Computed values

crystal  space group  functional  remark  energy of mixing from TaSe2 and TaTe2 in the P-3m1 structure [meV/atom]
Ta2Te3Se  P-3m1  DFT-LDA  doubtful: it includes the strain energy of another functional's geometry  7.351